Simulation summary

PdAu2Zn6 (space group C2/m)
functional: r2SCAN
principal EFG component V_zz at the Pd site: -3.31 ×10²¹ V/m²
Pd quadrupolar asymmetry parameter η_Q: 0.06
Pd quadrupolar coupling constant C_Q (absolute value): 52.8 MHz
highest pure quadrupole resonance frequency of palladium: 15.8 MHz

Zn2MnSbO6 (space group P21/m)
functional: r2SCAN+U
principal EFG component V_zz at the Mn site: -3.06 ×10²¹ V/m²
Mn quadrupolar asymmetry parameter η_Q: 0.43
Mn quadrupolar coupling constant C_Q (absolute value): 24.4 MHz
highest pure quadrupole resonance frequency of manganese: 7.09 MHz
principal EFG component V_zz at the Sb site: 17.3 ×10²¹ V/m²
Sb quadrupolar asymmetry parameter η_Q: 0.77

Mg5Rh4Pd (space group P4/mmm)
functional: r2SCAN
principal EFG component V_zz at the Pd site: -2.75 ×10²¹ V/m²
Pd quadrupolar asymmetry parameter η_Q: 0.00
Pd quadrupolar coupling constant C_Q (absolute value): 43.9 MHz
highest pure quadrupole resonance frequency of palladium: 13.2 MHz

NaRu(CO3)2 (space group R-3)
functional: r2SCAN
principal EFG component V_zz at the Na site: -0.95 ×10²¹ V/m²
Na quadrupolar asymmetry parameter η_Q: 0.02
Na quadrupolar coupling constant C_Q (absolute value): 2.38 MHz
highest pure quadrupole resonance frequency of sodium: 1.19 MHz
principal EFG component V_zz at the Ru site: 19.7 ×10²¹ V/m²
Ru quadrupolar asymmetry parameter η_Q: 0.11

V3Ru4Si (space group R-3m)
functional: r2SCAN
principal EFG component V_zz at the Si site: -0.46 ×10²¹ V/m²
Si quadrupolar asymmetry parameter η_Q: 0.00

Ba2NbO(PO4)2F (space group P21)
functional: r2SCAN
principal EFG component V_zz at the Nb site: -7.52 ×10²¹ V/m²
Nb quadrupolar asymmetry parameter η_Q: 0.24
Nb quadrupolar coupling constant C_Q (absolute value): 58.2 MHz
highest pure quadrupole resonance frequency of niobium: 9.65 MHz
principal EFG component V_zz at the F site: 2.89 ×10²¹ V/m²
F quadrupolar asymmetry parameter η_Q: 0.93

RbCo2Se3 (space group Cmcm)
functional: r2SCAN
principal EFG component V_zz at the Rb site: 1.61 ×10²¹ V/m²
Rb quadrupolar asymmetry parameter η_Q: 0.21
Rb quadrupolar coupling constant C_Q (absolute value): 5.19 MHz
highest pure quadrupole resonance frequency of rubidium: 2.61 MHz
principal EFG component V_zz at the Co site: -3.33 ×10²¹ V/m²
Co quadrupolar asymmetry parameter η_Q: 0.73

Y2Ni3Al9 (space group C2/c)
functional: r2SCAN
principal EFG component V_zz at the Y site: -1.13 ×10²¹ V/m²
Y quadrupolar asymmetry parameter η_Q: 0.63

Cs6HF5 (space group C2/m)
functional: r2SCAN+rVV10
principal EFG component V_zz at the H site: 0.00 ×10²¹ V/m²

Na2Mn(SO4)2 (space group C2/c)
functional: r2SCAN+U
principal EFG component V_zz at the Na site: 0.96 ×10²¹ V/m²
Na quadrupolar asymmetry parameter η_Q: 0.90
Na quadrupolar coupling constant C_Q (absolute value): 2.42 MHz
highest pure quadrupole resonance frequency of sodium: 1.36 MHz
principal EFG component V_zz at the Mn site: 3.96 ×10²¹ V/m²
Mn quadrupolar asymmetry parameter η_Q: 0.01

Zr2AuGe2 (space group P4/mbm)
functional: r2SCAN
principal EFG component V_zz at the Zr site: 3.20 ×10²¹ V/m²
Zr quadrupolar asymmetry parameter η_Q: 0.71
Zr quadrupolar coupling constant C_Q (absolute value): 13.6 MHz
highest pure quadrupole resonance frequency of zirconium: 3.78 MHz
principal EFG component V_zz at the Ge site: -11.2 ×10²¹ V/m²
Ge quadrupolar asymmetry parameter η_Q: 0.11

Ba4As2Cl (space group R-3m)
functional: r2SCAN+rVV10
principal EFG component V_zz at the As site: 2.83 ×10²¹ V/m²
As quadrupolar asymmetry parameter η_Q: 0.00
As quadrupolar coupling constant C_Q (absolute value): 21.3 MHz
highest pure quadrupole resonance frequency of arsenic: 10.6 MHz
principal EFG component V_zz at the Cl site: -1.74 ×10²¹ V/m²
Cl quadrupolar asymmetry parameter η_Q: 0.00

ordered Ba0.5Sr0.5Ni2Si (space group P-6m2)
functional: r2SCAN
principal EFG component V_zz at the Ba site: -25.6 ×10²¹ V/m²
Ba quadrupolar asymmetry parameter η_Q: 0.00
Ba quadrupolar coupling constant C_Q (absolute value): 146 MHz
highest pure quadrupole resonance frequency of barium: 73.1 MHz
principal EFG component V_zz at the Sr site: -10.2 ×10²¹ V/m²
Sr quadrupolar asymmetry parameter η_Q: 0.00

Ba3Fe2PdO9 (space group P-3m1)
functional: r2SCAN+U
principal EFG component V_zz at the Fe site: -0.15 ×10²¹ V/m²
Fe quadrupolar asymmetry parameter η_Q: 0.00

MgZnTe2 (space group Pmn21)
functional: r2SCAN+rVV10
principal EFG component V_zz at the Mg site: -0.25 ×10²¹ V/m²
Mg quadrupolar asymmetry parameter η_Q: 0.43
Mg quadrupolar coupling constant C_Q (absolute value): 1.20 MHz
highest pure quadrupole resonance frequency of magnesium: 0.349 MHz
principal EFG component V_zz at the Zn site: 0.32 ×10²¹ V/m²
Zn quadrupolar asymmetry parameter η_Q: 0.71

BaMgAg (space group P-62m)
functional: r2SCAN
principal EFG component V_zz at the Ba site: 4.68 ×10²¹ V/m²
Ba quadrupolar asymmetry parameter η_Q: 0.31
Ba quadrupolar coupling constant C_Q (absolute value): 26.7 MHz
highest pure quadrupole resonance frequency of barium: 13.6 MHz
principal EFG component V_zz at the Mg site: 0.65 ×10²¹ V/m²
Mg quadrupolar asymmetry parameter η_Q: 0.91